Calculated properties

Th2AcCs3Te6 in C2/m, #12 by r2SCAN+rVV10 → formation enthalpy -1.51 eV atom⁻¹
Ga3Pd2La in P6/mmm, #191 by r²SCAN → elastic stiffness C11 171 GPa, elastic stiffness C12 73.4 GPa, elastic stiffness C13 81.3 GPa, elastic stiffness C33 208 GPa, elastic stiffness C44 49.3 GPa